Calculated properties

Task: estimate the DFT-r2SCAN result for Ba2Al7Sn (P-4m2, No. 115).
Answer: plasma frequency ω_p 4.53 eV, Fermi-surface rms average of v_F 8.92 ×10⁵ m/s, ρ_0 × λ 22.8 ×10⁻¹⁶ Ω m², minimum plasma energy ħω_p 1.81 eV, highest plasma frequency ω_p in any direction 5.40 eV and ρλ product along the best axis 16.4 ×10⁻¹⁶ Ω m²